{"formula": "GaCu2Rh", "sg": "P4/mmm", "case": "[110] axis strained uniaxially by +1%", "xc": "OFR2", "density of states within about 0.2 eV of the Fermi energy [states/eV per atom]": 0.230, "mean Fermi speed [10⁵ m/s]": 6.573, "strain energy [meV per atom]": 1.084, "uniaxial tensile stress (negative in compression) [GPa]": 2.402}
{"formula": "RePm6O12", "sg": "R-3", "xc": "HSE06", "remark": "4f levels left out", "calculated direct band gap [eV]": 1.64}
{"formula": "Ga2BAs2Sb", "sg": "Imm2", "case": "(100) face, film thickness 3.9 Å", "xc": "PBEsol", "surface IP [eV]": 5.17}
{"formula": "CaBaTe2", "sg": "R-3m", "xc": "r2SCAN+rVV10", "in-plane electron effective mass m*_ab [m0]": 0.38, "conduction-band effective mass along c [m0]": 0.37}
{"formula": "Al6AuLa", "sg": "P4/mmm", "xc": "r2SCAN", "N(E_F) with SOC [per eV per atom]": 0.24}
{"formula": "hexagonal La2O3", "sg": "P-3m1", "case": "N on O's site next to interstitial H", "xc": "HSE06", "pairing energy (isolated defects minus complex) for N_O⁻ + H_i⁺ -> (N_O-H_i)⁰ [eV]": 1.48, "pairing energy (isolated defects minus complex) for N_O⁻ + H_i⁻ -> (N_O-H_i)²⁻ [eV]": -0.05}
{"formula": "GaHf2Sb3", "sg": "P-4m2", "xc": "r2SCAN", "average interband ε₂ between 800 and 2500 nm": 21}
{"formula": "BeCN2", "sg": "I-4m2", "case": "interstitial H (H_i)", "xc": "HSE06", "(+/−) charge transition level above the VBM [eV]": 2.07, "(+/−) charge transition level below the CBM [eV]": 2.94}
{"formula": "InNbO3", "sg": "R-3", "case": "(0001) surface, ending in In over 3 O, from the bulk band edges", "xc": "r2SCAN", "conduction band minimum below the vacuum level [eV]": 3.35}
{"formula": "WCsH2Cl8", "sg": "P-1", "xc": "HSE06", "magnitude of the largest W magnetic moment within atomic spheres [Bohr magnetons]": 0.59}
{"formula": "InTi3", "sg": "I4/mmm", "xc": "r2SCAN", "reflectivity at 450 nm [%]": 53, "reflectivity at 550 nm [%]": 55, "reflectivity at 633 nm [%]": 57, "reflectivity at 650 nm [%]": 58}
{"formula": "MgHg4Zn3S8", "sg": "P-4", "xc": "r2SCAN+rVV10", "mass density [g/cm^3]": 5.87, "energy relative to competing phases [meV per atom]": 35, "cohesive energy per atom [eV/atom]": 2.82}